Computed values

PBEsol gives Cd2HgZn2Te5 (space group R3m) (R3m site ordering, fraction of unlike pairs = 30%) (remark: doubtful: the gap is so narrow that the bands may be inverted) an electron band mass of 0.03 m0. HSE06 gives cobalt(III) sulfate (space group Pbcn) a calculated VBM–CBM gap of 2.53 eV.